DFT results

DFT (PBEsol) predicts that Al2 B1 Ga1 N4 [P3m1] has a cell volume V of 76.65 Å³ and a number of formula units Z of 1.
DFT-LDA gives Ge3 N8 Si3 [Imm2] a volume of the unit cell of 252.8 Å³, a number of formula units Z of 2 and a volume per atom of 9.027 Å³.
DFT (r2SCAN) predicts that NaZn4Sb2 [R-3m] has a unit cell volume (hexagonal axes, 21 atoms) of 465.4 Å³.
PET-OMat-S (machine-learned potential) gives Co2 Ir1 Ni1 [P21/m] a unit cell volume (8 atoms) of 95.42 Å³ and a volume per atom of 11.93 Å³.
DFT-LDA predicts that SnGe [P63mc] has a volume of the unit cell of 108.9 Å³ and a number of atoms in the cell of 4.
DFT (PBEsol) gives Cd3 S1 Se2 [I4/mmm] a conventional cell volume of 258.8 Å³, a number of atoms in the cell of 12 and a volume per atom of 21.57 Å³.
DFT (PBE) predicts that Ni [Fm-3m] has a volume of the unit cell of 43.63 Å³ and a number of atoms in the cell of 4.
DFT (r2SCAN) predicts that Mn5PdCo6 [Cmmm] has a unit cell volume (24 atoms) of 292.5 Å³.
DFT (r2SCAN) predicts that LaI3 (lanthanum iodide) [P21/m] has a unit cell volume (Z = 4) of 714.6 Å³.
MACE-MPA-0 (machine-learned potential) predicts that Ag2 In1 O4 Sc1 [P-3m1] has a conventional cell volume (8 atoms) of 118.9 Å³ and a volume per atom of 14.86 Å³.
DFT (PBEsol) predicts that C1 Ge5 [P21] has a cell volume V of 203.7 Å³ and a number of formula units Z of 2.
r2SCAN+rVV10 predicts that Cs1 Hf2 Se6 [Immm] has a unit-cell volume (18 atoms) of 471.1 Å³.